C₆H₈N₂O₃ (C2/c), under an applied pressure of 6 GPa; r2SCAN+D3(BJ); maximum distance from N to its first-shell neighbors 1.336 Å; relative volume change -18.21 %
A-type Pr2O3 (P-3m1), at 600 K; r²SCAN; phonon thermal conductivity in the a direction inside one 100 nm grain 2.2 W/(m·K); lattice thermal conductivity along the b axis within a single 100 nm grain 2.2 W/(m·K); phonon thermal conductivity in the c direction inside one 100 nm grain 2.0 W/(m·K)
Cs₂HoTmO₄ (P-3m1); r²SCAN; effective mass of electrons in the (001) plane 0.39 m0; electron effective mass along the c axis 0.80 m0
BiCrIrO₆ (P4₂nm); r2SCAN+U; magnitude of e²qQ/h at the Cr site 3.32 MHz; highest Cr NQR frequency 1.66 MHz
Sr2PtGa7 (P-4m2); r²SCAN; mean Bader effective charge Q_B of Sr 1.38 e; mean Bader effective charge Q_B of Pt -1.24 e; mean Bader effective charge Q_B of Ga -0.22 e
CaCu2Ga2 (P4/nmm); r²SCAN; avg. Bader vol. (Ca) 13.8 Å³; avg. Bader vol. (Cu) 17.7 Å³; avg. Bader vol. (Ga) 19.0 Å³
LiLaSiO₄ (P2₁/c); r²SCAN; CBM effective mass 0.91 m0
NiPtTe₁₀ (C2/m); LDA; E_f -0.1 eV/atom
Zr3Ni6Ge5 (Pmmn); r²SCAN; avg. Bader vol. (Zr) 13.8 Å³; avg. Bader vol. (Ni) 13.0 Å³; avg. Bader vol. (Ge) 16.4 Å³
SrCaMn(PO₄)₂ (P-1); r2SCAN+U; hole effective mass at 8° from the b axis 33 m0
V2OF4 (C2/c); r2SCAN+U; CBM effective mass 19.00 m0
Ti4VN (Cmc21); r²SCAN; DOS at E_F 0.73 per eV per atom